{"compound": "monoclinic Na2ZnSiO4 (sodium zinc orthosilicate)", "space_group": "Pc", "system": "valence-band holes", "method": "r²SCAN + spin-orbit coupling", "remark": "The holes are so heavy that they may hop rather than move in bands, which the calculation assumes", "thermopower S with 1e+18 carriers/cm³ at 600 K [μV K⁻¹]": 823, "thermopower S with 1e+19 carriers/cm³ at 600 K [μV K⁻¹]": 625, "thermopower S with 1e+20 carriers/cm³ at 600 K [μV K⁻¹]": 427, "thermopower S with 1e+21 carriers/cm³ at 600 K [μV K⁻¹]": 231}
{"compound": "trigonal RuNi3Co2", "space_group": "P3m1", "method": "GGA-PBEsol", "remark": "doubtful: two programs disagree under PBEsol", "magnetic moment per atom [μB per atom]": 0.71}
{"compound": "melt-quenched amorphous Al2HfO5", "system": "As_Al, site average", "method": "HSE", "remark": "this method failed its lab check; a learned potential made the glass", "trap level E_t − E_v (2+/+) [eV]": 2.80, "trap depth E_c − E_t (2+/+) [eV]": 2.93, "trap level E_t − E_v (+/0) [eV]": 1.65, "trap depth E_c − E_t (+/0) [eV]": 4.08, "trap level E_t − E_v (0/−) [eV]": 4.30, "trap depth E_c − E_t (0/−) [eV]": 1.43}
{"compound": "rhombohedral BaRh6Ga12", "space_group": "R-3m", "method": "r²SCAN", "Ba 5d partial density of states at the Fermi level per eV per Ba atom": 0.23, "Rh 4d partial density of states at the Fermi level per eV per Rh atom": 0.24, "Ga 4s partial density of states at the Fermi level per eV per Ga atom": 0.035, "Ga 4p partial density of states at the Fermi level per eV per Ga atom": 0.21}
{"compound": "tetragonal CrCoRh4Ga2", "space_group": "P4/mmm", "method": "r²SCAN", "shear modulus [GPa]": 96.7, "Young's modulus of elasticity [GPa]": 252, "ν": 0.30, "ρ_calc [g/cm^3]": 10.3, "bulk modulus [GPa]": 215, "universal anisotropy index (5G_V/G_R + K_V/K_R − 6)": 0.65}
{"compound": "KPbTlBr6", "space_group": "P312", "method": "r²SCAN", "average ε_∞": 3.562, "orientationally averaged refractive index in the long-wavelength limit": 1.887}
{"compound": "tetragonal CaMg30HfO32", "space_group": "P4/mmm", "method": "r²SCAN", "magnetic moment per atom [μB per atom]": 0.00}
{"compound": "tetragonal TiRh2Cu", "space_group": "P4/mmm", "method": "r²SCAN", "shear modulus [GPa]": 89, "Young's modulus of elasticity [GPa]": 235}